First-principles data

compound, symmetry, functional, result
monoclinic ordered Hf0.25Zr0.75Si, Pm, r2SCAN, Hf 5d projected DOS at the Fermi level (states/eV per Hf atom) 0.32; Zr 4d projected DOS at the Fermi level (states/eV per Zr atom) 0.34; Si 3p projected DOS at the Fermi level (states/eV per Si atom) 0.061
orthorhombic Bi3Fe2La7, Cmmm, r2SCAN+rVV10, La 5d projected DOS at the Fermi level (states/eV per La atom) 0.53; La 4f projected DOS at the Fermi level (states/eV per La atom) 0.071; Fe 3d projected DOS at the Fermi level (states/eV per Fe atom) 0.40; Bi 6s projected DOS at the Fermi level (states/eV per Bi atom) 0.008; Bi 6p projected DOS at the Fermi level (states/eV per Bi atom) 0.082
tetragonal Rh4Mn3Sb, I4/mmm, r2SCAN, Mn 3d projected DOS at the Fermi level (states/eV per Mn atom) 0.12; Rh 4d projected DOS at the Fermi level (states/eV per Rh atom) 0.19; Sb 5s projected DOS at the Fermi level (states/eV per Sb atom) 0.016; Sb 5p projected DOS at the Fermi level (states/eV per Sb atom) 0.16
monoclinic Sc6AsP3S2, C2/m, r2SCAN, Sc 3d projected DOS at the Fermi level (states/eV per Sc atom) 0.46; As 4s projected DOS at the Fermi level (states/eV per As atom) 0.002; As 4p projected DOS at the Fermi level (states/eV per As atom) 0.075; P 3p projected DOS at the Fermi level (states/eV per P atom) 0.060; S 3p projected DOS at the Fermi level (states/eV per S atom) 0.056
monoclinic Sn3MgBa3, C2/m, r2SCAN, Ba 5d projected DOS at the Fermi level (states/eV per Ba atom) 0.19; Sn 5s projected DOS at the Fermi level (states/eV per Sn atom) 0.013; Sn 5p projected DOS at the Fermi level (states/eV per Sn atom) 0.11
MnNiPdAl, I-4m2, r2SCAN, Mn 3d projected DOS at the Fermi level (states/eV per Mn atom) 0.26; Ni 3d projected DOS at the Fermi level (states/eV per Ni atom) 0.40; Pd 4d projected DOS at the Fermi level (states/eV per Pd atom) 0.18; Al 3p projected DOS at the Fermi level (states/eV per Al atom) 0.36
rhombohedral Cr8Mn3AgS16, R3m, r2SCAN, Ag 4d projected DOS at the Fermi level (states/eV per Ag atom) 0.32; Mn 3d projected DOS at the Fermi level (states/eV per Mn atom) 0.19; Cr 3d projected DOS at the Fermi level (states/eV per Cr atom) 0.17; S 3p projected DOS at the Fermi level (states/eV per S atom) 0.30
orthorhombic Al11Ta4Ti9, Cmmm, r2SCAN, Ti 3d projected DOS at the Fermi level (states/eV per Ti atom) 0.92; Ta 5d projected DOS at the Fermi level (states/eV per Ta atom) 0.51; Al 3p projected DOS at the Fermi level (states/eV per Al atom) 0.13
orthorhombic Co2MgLa2, Immm, r2SCAN, La 5d projected DOS at the Fermi level (states/eV per La atom) 0.50; La 4f projected DOS at the Fermi level (states/eV per La atom) 0.046; Co 3d projected DOS at the Fermi level (states/eV per Co atom) 0.40
rhombohedral ScLaAs2, R-3m, r2SCAN, La 5d projected DOS at the Fermi level (states/eV per La atom) 0.10; La 4f projected DOS at the Fermi level (states/eV per La atom) 0.023; Sc 3d projected DOS at the Fermi level (states/eV per Sc atom) 0.075; As 4s projected DOS at the Fermi level (states/eV per As atom) 0.00; As 4p projected DOS at the Fermi level (states/eV per As atom) 0.070
Sr2ScPt3Ge4, P-4m2, r2SCAN, Sr 4d projected DOS at the Fermi level (states/eV per Sr atom) 0.27; Sc 3d projected DOS at the Fermi level (states/eV per Sc atom) 0.68; Pt 5d projected DOS at the Fermi level (states/eV per Pt atom) 0.33; Ge 4s projected DOS at the Fermi level (states/eV per Ge atom) 0.052; Ge 4p projected DOS at the Fermi level (states/eV per Ge atom) 0.45
Ti6CoP2, P-62m, r2SCAN, Ti 3d projected DOS at the Fermi level (states/eV per Ti atom) 0.72; Co 3d projected DOS at the Fermi level (states/eV per Co atom) 0.52; P 3p projected DOS at the Fermi level (states/eV per P atom) 0.039
hexagonal AlZn2Ni6, P-62m, r2SCAN, Ni 3d projected DOS at the Fermi level (states/eV per Ni atom) 0.67; Zn 3d projected DOS at the Fermi level (states/eV per Zn atom) 0.013; Al 3p projected DOS at the Fermi level (states/eV per Al atom) 0.20
tetragonal ordered Mg0.8Zn0.2Pd, P4/mmm, r2SCAN, Pd 4d projected DOS at the Fermi level (states/eV per Pd atom) 0.14; Zn 3d projected DOS at the Fermi level (states/eV per Zn atom) 0.007
hexagonal Cu6Ba2As3, P-62m, r2SCAN, Ba 5d projected DOS at the Fermi level (states/eV per Ba atom) 0.22; Cu 3d projected DOS at the Fermi level (states/eV per Cu atom) 0.046; As 4s projected DOS at the Fermi level (states/eV per As atom) 0.003; As 4p projected DOS at the Fermi level (states/eV per As atom) 0.12
monoclinic In7Pd4Ba3, C2/m, r2SCAN, Ba 5d projected DOS at the Fermi level (states/eV per Ba atom) 0.44; Pd 4d projected DOS at the Fermi level (states/eV per Pd atom) 0.19; In 5s projected DOS at the Fermi level (states/eV per In atom) 0.047; In 5p projected DOS at the Fermi level (states/eV per In atom) 0.48
cubic FeSc3Y, Pm-3m, r2SCAN, Y 4d projected DOS at the Fermi level (states/eV per Y atom) 1.52; Sc 3d projected DOS at the Fermi level (states/eV per Sc atom) 0.81; Fe 3d projected DOS at the Fermi level (states/eV per Fe atom) 0.38
Sc2RhSn6, Cmmm, r2SCAN, Sc 3d projected DOS at the Fermi level (states/eV per Sc atom) 0.75; Rh 4d projected DOS at the Fermi level (states/eV per Rh atom) 0.45; Sn 5s projected DOS at the Fermi level (states/eV per Sn atom) 0.042; Sn 5p projected DOS at the Fermi level (states/eV per Sn atom) 0.32
tetragonal TiLa8, I4/mmm, r2SCAN, La 5d projected DOS at the Fermi level (states/eV per La atom) 1.03; La 4f projected DOS at the Fermi level (states/eV per La atom) 0.12; Ti 3d projected DOS at the Fermi level (states/eV per Ti atom) 1.01
monoclinic Pd2Ni2TiZrHfAs4, Pm, r2SCAN, Hf 5d projected DOS at the Fermi level (states/eV per Hf atom) 0.19; Zr 4d projected DOS at the Fermi level (states/eV per Zr atom) 0.28; Ti 3d projected DOS at the Fermi level (states/eV per Ti atom) 0.53; Ni 3d projected DOS at the Fermi level (states/eV per Ni atom) 0.20; Pd 4d projected DOS at the Fermi level (states/eV per Pd atom) 0.080; As 4s projected DOS at the Fermi level (states/eV per As atom) 0.006
orthorhombic PtRuFeNb, Pmmm, r2SCAN, Nb 4d projected DOS at the Fermi level (states/eV per Nb atom) 0.33; Fe 3d projected DOS at the Fermi level (states/eV per Fe atom) 0.69; Ru 4d projected DOS at the Fermi level (states/eV per Ru atom) 0.42; Pt 5d projected DOS at the Fermi level (states/eV per Pt atom) 0.17
rhombohedral RuV3Nb2, R-3m, r2SCAN, Nb 4d projected DOS at the Fermi level (states/eV per Nb atom) 0.59; V 3d projected DOS at the Fermi level (states/eV per V atom) 0.82; Ru 4d projected DOS at the Fermi level (states/eV per Ru atom) 0.41
hexagonal SnZnSc, P6_3/mmc, r2SCAN, Sc 3d projected DOS at the Fermi level (states/eV per Sc atom) 0.89; Zn 3d projected DOS at the Fermi level (states/eV per Zn atom) 0.008; Sn 5s projected DOS at the Fermi level (states/eV per Sn atom) 0.024; Sn 5p projected DOS at the Fermi level (states/eV per Sn atom) 0.12
SrZn3As3, P63/m, r2SCAN+rVV10, Sr 4d projected DOS at the Fermi level (states/eV per Sr atom) 0.10; Zn 3d projected DOS at the Fermi level (states/eV per Zn atom) 0.032; As 4s projected DOS at the Fermi level (states/eV per As atom) 0.007; As 4p projected DOS at the Fermi level (states/eV per As atom) 0.74
tetragonal TaSc8, I4/mmm, r2SCAN, Sc 3d projected DOS at the Fermi level (states/eV per Sc atom) 0.97; Ta 5d projected DOS at the Fermi level (states/eV per Ta atom) 0.67
orthorhombic GaMgRb2Sb2, Ibam, r2SCAN+rVV10, Ga 4s projected DOS at the Fermi level (states/eV per Ga atom) 0.24; Ga 4p projected DOS at the Fermi level (states/eV per Ga atom) 0.056; Sb 5s projected DOS at the Fermi level (states/eV per Sb atom) 0.005; Sb 5p projected DOS at the Fermi level (states/eV per Sb atom) 0.15
tetragonal In3CoTi12, P4/mmm, r2SCAN, Ti 3d projected DOS at the Fermi level (states/eV per Ti atom) 0.82; Co 3d projected DOS at the Fermi level (states/eV per Co atom) 0.27; In 5s projected DOS at the Fermi level (states/eV per In atom) 0.015; In 5p projected DOS at the Fermi level (states/eV per In atom) 0.16
rhombohedral Fe9V2Zr, R-3m, r2SCAN, Zr 4d projected DOS at the Fermi level (states/eV per Zr atom) 0.40; V 3d projected DOS at the Fermi level (states/eV per V atom) 0.78; Fe 3d projected DOS at the Fermi level (states/eV per Fe atom) 0.33
Y5ScAg6, Cmmm, r2SCAN, Y 4d projected DOS at the Fermi level (states/eV per Y atom) 0.84; Sc 3d projected DOS at the Fermi level (states/eV per Sc atom) 0.94; Ag 4d projected DOS at the Fermi level (states/eV per Ag atom) 0.060
cubic ZnMgLaCa, F-43m, r2SCAN, Ca 3d projected DOS at the Fermi level (states/eV per Ca atom) 0.58; La 5d projected DOS at the Fermi level (states/eV per La atom) 1.42; La 4f projected DOS at the Fermi level (states/eV per La atom) 0.19; Zn 3d projected DOS at the Fermi level (states/eV per Zn atom) 0.010
Np2TcIr3P4, P-4m2, r2SCAN, Np 6d projected DOS at the Fermi level (states/eV per Np atom) 0.36; Np 5f projected DOS at the Fermi level (states/eV per Np atom) 0.43; Tc 4d projected DOS at the Fermi level (states/eV per Tc atom) 0.58; Ir 5d projected DOS at the Fermi level (states/eV per Ir atom) 0.19; P 3p projected DOS at the Fermi level (states/eV per P atom) 0.13
tetragonal Au3Pd4Fe, P4/mmm, r2SCAN, Fe 3d projected DOS at the Fermi level (states/eV per Fe atom) 0.33; Pd 4d projected DOS at the Fermi level (states/eV per Pd atom) 0.25; Au 5d projected DOS at the Fermi level (states/eV per Au atom) 0.11